## Zr3TiBi2 (space group Immm), (001) surface, ending in Zr over Bi
r2SCAN results
local magnetic moment of the topmost Ti atoms: 1.04 μ_B

## PdScF6 (space group P-1), (010) surface, ending in F over 2 F
r2SCAN results
local magnetic moment of the topmost Pd atoms: 0.59 μ_B

## Sr₃Cu₂Fe₂O₅S₂(001) slab (space group I4/mmm), top layer a half layer of Cu, then S
r2SCAN results
local magnetic moment of the topmost Fe atoms: 3.58 μ_B

## L21 Rh₂MnSn(110) slab, top layer Rh₂MnSn, then Rh₂MnSn
r2SCAN results
local magnetic moment of the topmost Rh atoms: 0.25 μ_B
local magnetic moment of the topmost Mn atoms: 4.23 μ_B

## mikasaite (Fe₂(SO₄)₃), (0001) surface plane, top layer Fe, then 3 O
r2SCAN+U results
local magnetic moment of the topmost Fe atoms: 3.65 μ_B

## Rb3Cr(OH)6 (space group R-3c), (01-12) surface, ending in half a plane of Rb over H
r2SCAN+U results
local magnetic moment of the topmost Cr atoms: 2.48 μ_B

## Ba₂SrRhO₆(001) slab (space group C2/m), top layer a half layer of Sr, then O
r2SCAN results
local magnetic moment of the topmost Rh atoms: 1.19 μ_B

## SrCuF₄(112) slab (space group I4/mcm), top layer F, then 2 F, F and Sr₂Cu₂
r2SCAN results
local magnetic moment of the topmost Cu atoms: 0.74 μ_B

## Sc5ZrIn6 (space group Immm), (123) surface, ending in Sc5ZrIn6 over Sc5ZrIn6
r2SCAN results
local magnetic moment of the topmost Sc atoms: 0.39 μ_B
local magnetic moment of the topmost Zr atoms: 0.69 μ_B

## C18H20N4NiO6 (space group P-1), (001) surface, ending in H over H, C, H, N, 2 C, CH, 2 C and N
r2SCAN+rVV10 results
local magnetic moment of the topmost Ni atoms: 1.66 μ_B

## monoclinic CeNbO₄(11-1) slab, top layer O, then Ce
r2SCAN+U results
local magnetic moment of the topmost Ce atoms: 0.93 μ_B

## CsGdS₂(10-14) slab (space group R-3m), top layer S, then CsGd
r2SCAN+rVV10 results
local magnetic moment of the topmost Gd atoms: 6.96 μ_B

## CoMoTeO₆(013) slab (space group P2₁2₁2), top layer a half layer of O, then a half layer of Te, O (out of CoO₂), a half layer of O, Mo, O, O, a half layer of O, CoO (out of CoO₂), a half layer of Te, CoO₂, a half layer of O and Mo
r2SCAN+U+rVV10 results
local magnetic moment of the topmost Co atoms: 2.54 μ_B

## Ni(BF₄)F(110) slab (space group C2/c), top layer F, then B, F and F
r2SCAN+U results
local magnetic moment of the topmost Ni atoms: 1.73 μ_B

## Sr₂LaPtO₆(010) slab (space group P2₁/c), top layer O, then O and Sr
r2SCAN results
local magnetic moment of the topmost Pt atoms: 0.50 μ_B

## CuMnTe₄(001) slab (space group P2/m), top layer a half layer of Cu, then Te
r2SCAN+rVV10 results
local magnetic moment of the topmost Mn atoms: 3.69 μ_B

## D03 Mn₃Si(110) slab, top layer Mn₃Si, then Mn₃Si
r2SCAN results
local magnetic moment of the topmost Mn atoms: 3.31 μ_B

## DyCrO₄(101) slab (space group I4₁/amd), top layer O, then CrO and O
r2SCAN results
remark: 4f moments left out
local magnetic moment of the topmost Cr atoms: 0.03 μ_B

## Ni (space group Fm-3m), (100) surface, ending in Ni over Ni
r2SCAN results
local magnetic moment of the topmost Ni atoms: 0.86 μ_B

## Ni₃Fe₄(PO₄)₆(01-1) slab (space group P-1), top layer O (out of NiO₂), then NiO (out of NiO₂) and PO₂
r2SCAN+U results
local magnetic moment of the topmost Ni atoms: 1.69 μ_B
local magnetic moment of the topmost Fe atoms: 3.79 μ_B

## alpha-CoV₂O₆(001) slab, top layer O, then V
r2SCAN+U results
local magnetic moment of the topmost Co atoms: 2.57 μ_B

## WMn2B4 (space group Immm), (011) surface, ending in half a plane of W over Mn
r2SCAN results
local magnetic moment of the topmost Mn atoms: 3.37 μ_B